Calculated properties

* Ti5Zn2C3 (R-3m): r2SCAN calculated energy gap 0.0 eV
* Cs3TaO4 (I-42m): DD-RSH-CAM calculated energy gap 6.6 eV
* C34H42N6NiS4 (P-1), at 1.5 GPa: r2SCAN+D3(BJ) calculated energy gap 0.6 eV
* La2NiIrO6 (P21/c): HSE06 calculated energy gap 1.4 eV